Calculated properties

| Crystal | Space group | Case | Theory | Remark | Result |
|---|---|---|---|---|---|
| rhombohedral Ge₃As₂Se₆ | R3̄m, #166 | selenium monovacancy (VSe), site 6c at 0 0 0.19, in the growth that favours it most | r²SCAN+rVV10 with HSE06 band edges | further charges may be stable | formation energy with Fermi level at valence band top (charge +2) 0.33 eV; formation energy with Fermi level at valence band top (charge +1) 0.56 eV; formation energy with Fermi level at valence band top (charge 0) 0.39 eV |
| cubic Zn₄P₆ON₁₂ | I4̄3m, #217 | zinc-on-nitrogen antisite defect (ZnN), in equilibrium with the phases into which the crystal would decompose | r²SCAN with HSE06 band edges | further charges may be stable | formation energy with Fermi level at valence band top (charge +1) 2.38 eV; formation energy with Fermi level at valence band top (charge 0) 5.22 eV; formation energy with Fermi level at valence band top (charge -1) 8.07 eV; formation energy with Fermi level at valence band top (charge -2) 12.74 eV; formation energy with Fermi level at valence band top (charge -3) 17.19 eV |
| Sn(SO3)2 | P21/c | Cr on Sn's site, in the growth that favours it most | r²SCAN with HSE06 band edges | further charges may be stable | formation energy with Fermi level at valence band top (charge 0) 1.50 eV; formation energy with Fermi level at valence band top (charge -1) 2.95 eV |
| SrGa2As2 | P2/m | Sn on As's site, site 2n at 0.26 0.5 0.53, in the growth that favours it most | r²SCAN with HSE06 band edges | - | formation energy with Fermi level at valence band top (charge 0) 0.87 eV; formation energy with Fermi level at valence band top (charge -1) 0.88 eV |
| AsSe2 | C2 | Cl on Se's site, site 4c at 0.17 0.79 0.85, in the growth that favours it most | r²SCAN+rVV10 with HSE06 band edges | - | formation energy with Fermi level at valence band top (charge +1) 0.06 eV; formation energy with Fermi level at valence band top (charge 0) 1.04 eV; formation energy with Fermi level at valence band top (charge -1) 2.38 eV |
| ZnAlAsS | R3m | As on S's site, in the growth that favours it most | r²SCAN with HSE06 band edges | further charges may be stable | formation energy with Fermi level at valence band top (charge +1) 1.65 eV; formation energy with Fermi level at valence band top (charge 0) 0.84 eV; formation energy with Fermi level at valence band top (charge -1) 1.15 eV |
| CdSnP₂ chalcopyrite | - | phosphorus monovacancy (VP), in the growth that favours it most | r²SCAN+rVV10 with HSE06 band edges | - | formation energy with Fermi level at valence band top (charge +1) 0.90 eV; formation energy with Fermi level at valence band top (charge 0) 1.42 eV; formation energy with Fermi level at valence band top (charge -1) 2.23 eV |
| y-Y₂Si₂O₇ | - | chlorine atom occupying an oxygen lattice site (ClO), site 4f at 0.33 0.08 0.59, in the growth that favours it most | r²SCAN with HSE06 band edges | further charges may be stable | formation energy with Fermi level at valence band top (charge +1) -1.83 eV; formation energy with Fermi level at valence band top (charge 0) 3.83 eV; formation energy with Fermi level at valence band top (charge -1) 8.97 eV |
| Ba3SnP3 | P21/c | S on P's site, site 4e at 0.26 0.7 0.87, in the growth that favours it most | r²SCAN+rVV10 with HSE06 band edges | - | formation energy with Fermi level at valence band top (charge +1) 0.42 eV; formation energy with Fermi level at valence band top (charge -1) 2.21 eV |
| orthorhombic MgZnSe₂ | Pna2₁, #33 | lithium atom occupying a magnesium lattice site (LiMg), in the growth that favours it most | r²SCAN+rVV10 with HSE06 band edges | further charges may be stable | formation energy with Fermi level at valence band top (charge +1) 1.19 eV; formation energy with Fermi level at valence band top (charge 0) 0.95 eV; formation energy with Fermi level at valence band top (charge -1) 1.56 eV |
| chalcopyrite AgAlS2 | I-42d | interstitial Al, in the growth that favours it most | r²SCAN with HSE06 band edges | - | formation energy with Fermi level at valence band top (charge +2) 0.74 eV; formation energy with Fermi level at valence band top (charge +1) 2.29 eV; formation energy with Fermi level at valence band top (charge 0) 4.80 eV; formation energy with Fermi level at valence band top (charge -1) 7.35 eV; formation energy with Fermi level at valence band top (charge -2) 11.23 eV |
| monoclinic SrGa₂Ge₂O₈ | P2₁/c, #14 | gallium-on-strontium antisite defect (GaSr), in the growth that favours it most | r²SCAN with HSE06 band edges | - | formation energy with Fermi level at valence band top (charge +1) 0.43 eV; formation energy with Fermi level at valence band top (charge 0) 3.34 eV; formation energy with Fermi level at valence band top (charge -1) 6.76 eV |
| CaGe4O9 | C2 | F on O's site, site 4c at 0.22 0.67 0.4, in the growth that favours it most | r²SCAN with HSE06 band edges | - | formation energy with Fermi level at valence band top (charge +1) -2.38 eV; formation energy with Fermi level at valence band top (charge -1) 5.36 eV |
| tetragonal Mg₂CdZnSe₄ | I4̄2m, #121 | cadmium-on-zinc antisite defect (CdZn), in the growth that favours it most | r²SCAN+rVV10 with HSE06 band edges | - | formation energy with Fermi level at valence band top (charge +2) 0.72 eV; formation energy with Fermi level at valence band top (charge 0) 0.02 eV |
| monoclinic Ge₂TeSe | Pm, #6 | interstitial selenium (Seᵢ), in the growth that favours it most | r²SCAN+rVV10 with HSE06 band edges | further charges may be stable | formation energy with Fermi level at valence band top (charge 0) 1.59 eV; formation energy with Fermi level at valence band top (charge -2) 1.91 eV |
| trigonal CaBr₂·6H₂O | P321, #150 | thulium atom occupying a calcium lattice site (TmCa), in the growth that favours it most | r²SCAN+rVV10 with HSE06 band edges | - | formation energy with Fermi level at valence band top (charge +1) -1.04 eV |
| M-YTaO₄ | C2/c, #15 | cobalt atom occupying a tantalum lattice site (CoTa), in the growth that favours it most | r²SCAN with HSE06 band edges | - | formation energy with Fermi level at valence band top (charge -3) 10.08 eV; formation energy with Fermi level at valence band top (charge -4) 16.40 eV |
| orthorhombic Mg₅Se₄S | Immm, #71 | terbium atom occupying a magnesium lattice site (TbMg), site 4i at 0 0 0.41, in the growth that favours it most | r²SCAN with HSE06 band edges | - | formation energy with Fermi level at valence band top (charge +1) -1.93 eV; formation energy with Fermi level at valence band top (charge 0) 0.75 eV |
| orthorhombic Ba₂BN₂F | Pnma, #62 | fluorine-on-nitrogen antisite defect (FN), site 4c at 0.31 0.25 0.74, in the growth that favours it most | r²SCAN with HSE06 band edges | - | formation energy with Fermi level at valence band top (charge 0) 1.55 eV; formation energy with Fermi level at valence band top (charge -1) 4.85 eV; formation energy with Fermi level at valence band top (charge -2) 8.49 eV |
| changchengite (BiIrS) | - | chlorine atom occupying a sulfur lattice site (ClS), in the growth that favours it most | r²SCAN with HSE06 band edges | further charges may be stable | formation energy with Fermi level at valence band top (charge +1) 0.69 eV; formation energy with Fermi level at valence band top (charge 0) 2.08 eV |
| MgHgSe2 | P3m1 | N on Se's site, site 1b at 1/3 2/3 0.11, in the growth that favours it most | r²SCAN+rVV10 with HSE06 band edges | - | formation energy with Fermi level at valence band top (charge +3) 3.05 eV; formation energy with Fermi level at valence band top (charge +2) 3.45 eV; formation energy with Fermi level at valence band top (charge +1) 3.80 eV; formation energy with Fermi level at valence band top (charge -1) 3.83 eV |
| orthorhombic CsErZnSe₃ | Cmcm, #63 | selenium monovacancy (VSe), site 8f at 0 0.38 0.56, in the growth that favours it most | r²SCAN+rVV10 with HSE06 band edges | further charges may be stable | formation energy with Fermi level at valence band top (charge +2) -0.65 eV; formation energy with Fermi level at valence band top (charge +1) 0.43 eV; formation energy with Fermi level at valence band top (charge 0) 1.62 eV |
| monoclinic La₂GaN₃ | C2/c, #15 | lanthanum monovacancy (VLa), site 8f at 0.24 0.21 0.85, in equilibrium with the phases into which the crystal would decompose | r²SCAN with HSE06 band edges | - | formation energy with Fermi level at valence band top (charge 0) 4.89 eV; formation energy with Fermi level at valence band top (charge -3) 7.73 eV |
| tetragonal Ga₂SbP | I4̄2d, #122 | antimony-on-phosphorus antisite defect (SbP), in the growth that favours it most | r²SCAN with HSE06 band edges | - | formation energy with Fermi level at valence band top (charge 0) 0.21 eV |
| anti-Ruddlesden-Popper Ba₄Sb₂O | - | oxygen monovacancy (VO), in the growth that favours it most | r²SCAN+rVV10 with HSE06 band edges | further charges may be stable; The perfect crystal gains by a distortion that a defect or a carrier set off in another calculation, so it is probably unstable at 0 K, and these numbers are for the undistorted form | formation energy with Fermi level at valence band top (charge +2) -1.31 eV; formation energy with Fermi level at valence band top (charge +1) -1.11 eV |
| monoclinic SrSeO₃ | P2₁/m, #11 | sodium atom occupying a strontium lattice site (NaSr), in the growth that favours it most | r²SCAN with HSE06 band edges | further charges may be stable | formation energy with Fermi level at valence band top (charge 0) 1.55 eV; formation energy with Fermi level at valence band top (charge -1) 2.38 eV |
| Ga4Sb3As | I-42m | Mg on Ga's site, in the growth that favours it most | r²SCAN+rVV10 with HSE06 band edges | - | formation energy with Fermi level at valence band top (charge 0) 0.92 eV; formation energy with Fermi level at valence band top (charge -1) 0.94 eV |
| hexagonal SrAgP | P6₃/mmc, #194 | interstitial silver (Agᵢ), in the growth that favours it most | r²SCAN with HSE06 band edges | further charges may be stable | formation energy with Fermi level at valence band top (charge +1) 2.31 eV; formation energy with Fermi level at valence band top (charge 0) 2.61 eV; formation energy with Fermi level at valence band top (charge -1) 2.90 eV; formation energy with Fermi level at valence band top (charge -2) 3.97 eV; formation energy with Fermi level at valence band top (charge -3) 5.31 eV |
| monoclinic PdGeSeS₂ | C2/m, #12 | germanium monovacancy (VGe), in the growth that favours it most | r²SCAN+rVV10 with HSE06 band edges | - | formation energy with Fermi level at valence band top (charge +2) 1.49 eV; formation energy with Fermi level at valence band top (charge +1) 2.16 eV; formation energy with Fermi level at valence band top (charge 0) 2.86 eV; formation energy with Fermi level at valence band top (charge -2) 5.10 eV; formation energy with Fermi level at valence band top (charge -3) 8.06 eV |
| tetragonal MgSnP₂ | I4̄2d, #122 | aluminum atom occupying a tin lattice site (AlSn), in the growth that favours it most | r²SCAN with HSE06 band edges | - | formation energy with Fermi level at valence band top (charge +1) 1.82 eV; formation energy with Fermi level at valence band top (charge 0) 1.54 eV; formation energy with Fermi level at valence band top (charge -1) 1.59 eV |
| tetragonal K₃(SeO₄)F | I4/mcm, #140 | chlorine atom occupying an oxygen lattice site (ClO), in the growth that favours it most | r²SCAN with HSE06 band edges | - | formation energy with Fermi level at valence band top (charge +1) -0.19 eV; formation energy with Fermi level at valence band top (charge 0) 2.58 eV; formation energy with Fermi level at valence band top (charge -1) 5.99 eV |
| SrMgSbF | P4/nmm | O on Sb's site, in the growth that favours it most | r²SCAN with HSE06 band edges | - | formation energy with Fermi level at valence band top (charge +1) 0.47 eV; formation energy with Fermi level at valence band top (charge 0) 2.13 eV; formation energy with Fermi level at valence band top (charge -1) 4.12 eV |